[r2SCAN+rVV10] AuFrI₂Cl in I4/mmm: volume = 37.5 Å³ per atom
[DFT (r2SCAN)] Y2MnCuC in P4/mmm: elastic constant (C11) = 208 GPa, elastic constant (C12) = 31.0 GPa, elastic constant (C13) = 31.1 GPa, elastic constant (C33) = 229 GPa, elastic constant (C44) = 45.3 GPa, elastic constant (C66) = 45.5 GPa